Simulation summary

| formula | space group | case | theory | remark | result |
|---|---|---|---|---|---|
| InAlW2S8 | C2/m, No. 12 | C2/m order with 0% unlike pairs | HSE06 | - | ΔE relative to the Cm configuration 10.80 meV per atom |
| AlIn3La3 | C2/m, No. 12 | - | r2SCAN | - | elastic constant C44 52.4 GPa; elastic constant C55 19.0 GPa; elastic constant C66 28.5 GPa; elastic constant C15 0.4 GPa; elastic constant C25 2.8 GPa; elastic constant C35 3.4 GPa |
| ZrO2 | - | v_O-mediated Cl_O diffusion, monoclinic, q=+3 | r2SCAN | this method missed its lab check | migration barrier in the (1 0 0) plane 1.86 eV |
| Ga2La3Sr | Pmc21, No. 26 | - | r2SCAN | - | net magnetization 0.16 μB/atom |
| NaP15 | P-1 | S on P's site, site 2i at 0.11 0.91 0.35 | r²SCAN+rVV10 with HSE06 band edges | - | (+1/0) CTL above the VBM 1.52 eV; (+1/0) CTL below the CBM 0.52 eV; (0/-1) CTL above the VBM 1.71 eV; (0/-1) CTL below the CBM 0.33 eV |
| AgPdSrK | Amm2, No. 38 | - | SevenNet-l3i5 (machine-learned potential) | without LO-TO splitting | highest optical phonon frequency at Γ 140 cm^-1 |
| I4/mmm MoSi2(001) on P-1 HfZrO4(001) [baddeleyite (001)] | - | - | r²SCAN+rVV10 with HSE06 band edges | this method failed a lab check: a barrier's change between two metals on one substrate | n-SBH 0.948 eV; p-SBH 4.42 eV |
| AuAg3V | Cmcm, No. 63 | - | PBEsol | not the ground state; doubtful | electronic density of states near the Fermi level (within about 0.4 eV) 0.713 states/eV per atom; Hill-averaged shear modulus GH 39.81 GPa; polycrystalline Young's modulus (Hill) 109.6 GPa; highest Γ-point phonon frequency of the simulation cell 230.8 cm^-1; enthalpy of mixing ΔH_mix from the I4/mmm end members VAu4 and VAg4 22.06 meV per atom; isotropic Poisson ratio (VRH) 0.376 |